Calculated properties

formula & symmetry & case & functional & remark & result & experimental value \\
\hline
LaPO$_4$ & P2$_1$/c, no. 14 & conduction electrons & r2SCAN with spin–orbit coupling & The electrons are so heavy that they may hop rather than move in bands, which the calculation assumes & Seebeck coefficient at 300 K (doping 1e+18 per cm³) -837 μV/K; Seebeck coefficient at 300 K (doping 1e+19 per cm³) -638 μV/K; Seebeck coefficient at 300 K (doping 1e+20 per cm³) -440 μV/K; Seebeck coefficient at 300 K (doping 1e+21 per cm³) -240 μV/K & - \\
chalcopyrite ZnSiP$_2$ & - & - & PET-OMat-S (machine-learned potential) & - & volume 19.3 Å³/atom & - \\
EuPtAl$_2$Ge & I4mm, no. 107 & - & r²SCAN & - & quadrupole coupling size (Al) 10.2 MHz; highest NQR line (Al) 2.93 MHz & - \\
La2CoAl8 & P4/mmm & - & r²SCAN & - & electrons per atom (filled shells, La 5d) 3.0; band centre from the Fermi level (filled shells, La 5d) -2.38 eV; electrons per atom (filled shells, La 4f) 0.1; band centre from the Fermi level (filled shells, La 4f) -1.52 eV; electrons per atom (filled shells, Co 3d) 8.0; band centre from the Fermi level (filled shells, Co 3d) -1.68 eV & - \\
CaSeO$_4$ & P2$_1$/c, no. 14 & - & r²SCAN & - & volume 14.3 Å³/atom & - \\
KMgF$_3$(100) (Pm$\bar{3}$m) on top of CuInSe$_2$(110) (I$\bar{4}$2d), coincidence cell 2 & - & - & r2SCAN+rVV10 & - & work of separation 0.334 J/m²; shortest distance across 2.20 Å; interface dipole -0.612 eV & - \\
Rh3TlSnS2 & R-3m & - & HSE & - & calculated least direct gap 0.38 eV; calculated band gap with spin-orbit coupling 0.10 eV; calculated least direct gap with spin-orbit coupling 0.21 eV & - \\
InGa$_3$O$_6$ & Cm, no. 8 & - & HSE & - & calculated band gap 3.36 eV & (In0.25Ga0.75)2O3 (alloy): band gap 4.55 eV (PLD film) \\
AgSbTe & Pnma, no. 62 & neutral antimony-site vacancy (VSb), Sb-rich & r2SCAN+rVV10 & - & defect formation energy 1.17 eV & - \\
SrIn$_2$SnBr$_6$ & R3, no. 146 & - & r2SCAN+rVV10 & - & distance to the next valence band 0.08 eV & - \\
HfMn$_2$Al$_5$ & I4/mmm, no. 139 & - & r²SCAN & - & shear modulus 93.1 GPa; Young's modulus 215 GPa; Poisson ratio 0.16; density 5.79 g/cm³; hydrostatic bulk modulus 104 GPa; universal anisotropy index 0.11 & - \\
Fe$_5$B$_6$(010) & Cmmm, no. 65 & top layer Fe, then B and B & r²SCAN & - & mean surface energy 2.30 J/m²; mean tensile surface stress averaged over directions 1.9 N/m & - \\